First-principles data

Crystal; Space group; Functional; Result
SnFeNiCuO5; Pmn21; r²SCAN+U; "conventional cell volume 210.8 Å³; number of atoms in the cell 18"
vacancy-ordered double perovskite rubidium chloroplatinate; -; DFT-PBE; "cell volume V 1074 Å³; number of formula units Z 4; volume per atom 29.82 Å³"
zirconium diantimonide; I4/mcm; DFT (r2SCAN); "cell volume 293.6 Å³; number of formula units Z 4"
cubic Laves phase W2Hf; -; PET-OMat-S (machine-learned potential); "cell volume 441.8 Å³; number of atoms in the cell 24"
Mo2TiSi2C5; P3m1; MACE-MPA-0 (machine-learned potential); "unit-cell volume (Z = 1) 120.1 Å³; volume per atom 12.01 Å³"
TlYB2O6; R-3; mBEEF; unit cell volume (hexagonal axes, Z = 3) 355.3 Å³
Ge2SSe; Pm; DFT (LDA); "unit cell volume 327.6 Å³; number of formula units Z 4; volume per atom 20.48 Å³"
lithium chromate(V); Pmn21; r²SCAN+U; "unit-cell volume 166.1 Å³; number of formula units Z 2"
TaZr2Te6; C2/m; rVV10; "unit-cell volume 556.6 Å³; number of formula units Z 2"
Zn2Ru3Ta; P4/mmm; DFT (r2SCAN); "conventional cell volume 84.98 Å³; number of atoms in the cell 6; volume per atom 14.16 Å³"
Cs4PdNiSb4; C2/m; PET-OMat-S (machine-learned potential); "cell volume 797.3 Å³; number of formula units Z 2"
TiZr3Ba4O12; P4/mmm; hybrid DFT (HSE06); "unit cell volume 284.4 Å³; number of formula units Z 1"
Pb4GeSe3Te2; R-3m; PET-OMat-S (machine-learned potential); "cell volume V (hexagonal axes) 916.3 Å³; number of atoms in the cell 30; volume per atom 30.54 Å³"
Zn2Se4O9; C2; r²SCAN+rVV10; "unit-cell volume (Z = 2) 404.1 Å³; volume per atom 13.47 Å³"
ordered Cs0.5K0.5F; P4/mmm; DFT-PBEsol; "cell volume 92.99 Å³; number of atoms in the cell 4"
HfFr2Cl6; P-31m; HSEsol; unit cell volume (Z = 1) 346.1 Å³
Pt9Ti2Mg; P4/mmm; hybrid DFT (HSE06); conventional cell volume (Z = 1) 179.1 Å³
HgZnSeTe; R3m; DFT (r2SCAN); "cell volume V (hexagonal axes) 347.6 Å³; number of formula units Z 3"
Bi2Rb; Fd-3m; AM05; conventional cell volume (Z = 8) 866.2 Å³
Sr2Cu3O5; Cmmm; r²SCAN+SOC; "unit cell volume 262.8 Å³; number of formula units Z 2"
AlGaIr2Co2Ti2; P-4m2; DFT (r2SCAN); "unit cell volume 107.8 Å³; number of formula units Z 1; volume per atom 13.48 Å³"
MgCd2WO6; R3; PET-MAD-S 1.6 (machine-learned potential); "conventional cell volume (hexagonal axes) 348.0 Å³; number of formula units Z 3"
Al2Ga5P2As5; R3m; DFT (LDA); "volume of the unit cell (hexagonal axes) 903.3 Å³; number of atoms in the cell 42"
VHfSi2; Cmmm; PET-OMat-S (machine-learned potential); unit cell volume (8 atoms) 123.6 Å³